| compound | symmetry | functional | result |
|---|---|---|---|
| Zn3RhSr | C2/m, no. 12 | r2SCAN | mean Bader basin volume (Sr) 20.7 Å³; mean Bader basin volume (Rh) 23.3 Å³; mean Bader basin volume (Zn) 19.5 Å³ |
| Au2PdMg3La3 | P-62m, no. 189 | r2SCAN | mean Bader basin volume (La) 24.7 Å³; mean Bader basin volume (Mg) 9.9 Å³; mean Bader basin volume (Pd) 44.4 Å³; mean Bader basin volume (Au) 38.6 Å³ |